First-principles data

monoclinic Cs₂SnIClBr₂ in Pm / r2SCAN+rVV10 / volume of the unit cell 310.6 Å³ / number of atoms in the cell 7 / volume per atom 44.37 Å³
trigonal Gd₂NBr₂ in P-3m1 / r2SCAN+rVV10 / volume of the unit cell 115.1 Å³ / number of atoms in the cell 5
monoclinic La₃ScO₆ in Cm / PBE / unit cell volume 335.6 Å³ / number of atoms in the cell 20
β-tin(IV) nitride / PET-OMat-S (machine-learned potential) / volume of the conventional unit cell 240.0 Å³ / number of atoms in the cell 14
orthorhombic Ba₂ScTaO₆ in Pmm2 / MACE-MPA-0 (machine-learned potential) / conventional cell volume 145.4 Å³ / number of atoms in the cell 10
trigonal Ba₃ZrTi₂O₉ in P-3m1 / PBEsol / cell volume (Z = 1) 197.7 Å³
Pt2CrTiO6 in P-1 / r2SCAN+U / volume of the conventional unit cell (80 atoms) 867.2 Å³
SrLaAlGeO6 in F-43m / r2SCAN / conventional cell volume (Z = 4) 438.0 Å³ / volume per atom 10.95 Å³
tetragonal CoNi₁₂Au₃ in P4/mmm / PBEsol / unit cell volume (16 atoms) 186.4 Å³
monoclinic CaNF in C2/m / r2SCAN / unit cell volume 163.1 Å³ / number of formula units Z 4 / volume per atom 13.59 Å³
K2NaIrBr6 in C2/m / PBEsol / cell volume V 640.1 Å³ / number of atoms in the cell 20
monoclinic V₂Mo₂O₁₁ in P2₁/m / r2SCAN+rVV10 / cell volume V (Z = 2) 366.9 Å³
Y2GaAl in P4/mmm / PET-OMAD-S (machine-learned potential) / unit cell volume 89.09 Å³ / number of atoms in the cell 4
rock-salt magnesium sulphide / r2SCAN / cell volume (8 atoms) 140.2 Å³
tetragonal HgZnS₂ in P4/mmm / PBEsol / volume of the conventional unit cell 73.39 Å³ / number of formula units Z 1 / volume per atom 18.35 Å³
tetragonal Rb₃AgI₂ in I4/mmm / r2SCAN+rVV10 / conventional cell volume (Z = 2) 574.6 Å³ / volume per atom 47.88 Å³